Calculated properties

r²SCAN+rVV10 run on GeO (P4/nmm) finished: conventional cell volume (4 atoms) = 54.36 Å³
SevenNet-l3i5 (machine-learned potential) run on La2TiRuO6 (P4/mmm) finished: conventional cell volume (Z = 1) = 126.3 Å³, volume per atom = 12.63 Å³
r²SCAN+rVV10 run on Zr2AgAl (Cmmm) finished: conventional cell volume (8 atoms) = 153.3 Å³, volume per atom = 19.17 Å³
DFT-r2SCAN run on YRh4B (P6/mmm) finished: conventional cell volume (Z = 2) = 180.0 Å³
DFT-PBEsol run on CoNi3Ge2Si2 (Pmm2) finished: conventional cell volume (Z = 2) = 191.0 Å³
r²SCAN+rVV10 run on Ba2Se3 (I41md) finished: conventional cell volume (Z = 4) = 633.8 Å³
DFT-r2SCAN run on Y23Ir20 (P-3m1) finished: conventional cell volume (Z = 1) = 905.1 Å³
DFT-PBE run on Sc3Ga (Pm-3m) finished: conventional cell volume = 84.68 Å³, number of atoms in the cell = 4
vdW-DF-cx run on Au4Ag2In3 (C2/m) (remark: doubtful: it relaxed to a cell whose proportions differ from the given one's by over 8%) finished: conventional cell volume (18 atoms) = 346.1 Å³
PET-OMat-S (machine-learned potential) run on Ni2BiSbAsP (P21) finished: conventional cell volume (Z = 2) = 219.5 Å³
HISS run on FeGe2 (Fmmm) finished: conventional cell volume = 356.5 Å³, number of formula units Z = 8
DFT-r2SCAN run on Tb2CoGe2 (C2/m) finished: conventional cell volume (Z = 4) = 399.0 Å³
r²SCAN+D3(BJ) run on AsF3 (Ama2) finished: conventional cell volume = 253.4 Å³, number of atoms in the cell = 16, volume per atom = 15.84 Å³
DFT-PBE run on Ta2S5 (Pmmn) finished: conventional cell volume = 441.4 Å³, number of atoms in the cell = 14
DFT-r2SCAN run on rock-salt YAs (Fm-3m) finished: conventional cell volume (Z = 4) = 197.7 Å³
DFT-r2SCAN run on K2BaCd2S4 (C2/m) finished: conventional cell volume (18 atoms) = 544.4 Å³, volume per atom = 30.25 Å³
DFT-PBEsol run on D019 Ti3Sn (P63/mmc) finished: conventional cell volume (Z = 2) = 138.8 Å³
B3LYP run on MgLa2SnO6 (R-3) finished: conventional cell volume (hexagonal axes) = 397.2 Å³, number of atoms in the cell = 30
DFT-r2SCAN run on La3RhAg (Cmcm) finished: conventional cell volume (20 atoms) = 585.4 Å³
DFT-r2SCAN run on Mn2SiN3 (Cc) finished: conventional cell volume (Z = 8) = 514.6 Å³
DFT-PBE run on TaNbP2 (R-3m) finished: conventional cell volume (hexagonal axes) = 195.2 Å³, number of formula units Z = 3, volume per atom = 16.27 Å³
DFT-PBE run on In2Ga3AlAs6 (P3m1) finished: conventional cell volume (12 atoms) = 307.4 Å³
r²SCAN+U run on KTl2CrF6 (Fm-3m) finished: conventional cell volume (Z = 4) = 682.0 Å³, volume per atom = 17.05 Å³
DFT-PBEsol run on PbGe15 (P3m1) finished: conventional cell volume (16 atoms) = 382.8 Å³, volume per atom = 23.92 Å³